First-principles data

Compound & Space group & Functional & Result \\
\hline
BaAg4O3 (barium silver oxide) & P1 & r²SCAN & unit cell volume (80 atoms) 1360 Å³ \\
CsLi2F3 (cesium lithium fluoride) & I4/mmm & LDA & unit cell volume 148.4 Å³; number of formula units Z 2; volume per atom 12.37 Å³ \\